First-principles data

| formula | space group | case | functional | coherence fraction κ_C/(κ_P + κ_C) at 300 K from r2SCAN BTE calculations with one element's mass modified [%] | four-phonon scattering fraction for heat-carrying modes at 300 K from the Boltzmann transport equation with r2SCAN and an altered atomic mass for one element [%] | phonon MFP at 50% κ_L accumulation at 300 K from the r2SCAN BTE with the atomic mass of one element modified [nm] | a-axis lattice thermal conductivity κ_lat at 300 K with mass substitution on one element (r2SCAN, phonon BTE) [W/m·K] | κ_L along b at 300 K (r2SCAN, phonon BTE, modified mass for one element) [W/m·K] | phonon thermal conductivity in the c direction at 300 K from the BTE with r2SCAN force constants and one element assigned a different mass [W/m·K] |
|---|---|---|---|---|---|---|---|---|---|
| BaCa₂O₃ | No. 164 | temperature: 300, mass of: Ca, mass: 87.6 | Boltzmann equation in r²SCAN, with Ca's mass set to 87.6 | 6.96 | 9.3 | 17.4 | 3.85 | 3.85 | 4.30 |
| stannite Cu2ZnSiTe4 | I-42m | temperature: 300, mass of: Si, mass: 69.7 | Boltzmann equation in r²SCAN, with Si's mass set to 69.7 | 1.00 | 15.0 | 161.3 | 9.57 | 9.57 | 7.93 |
| orthorhombic distrontium germanide | No. 62 | temperature: 300, mass of: Ge, mass: 12.0 | Boltzmann equation in r²SCAN, with Ge's mass set to 12 | 8.53 | 9.2 | 13.8 | 1.52 | 1.83 | 1.64 |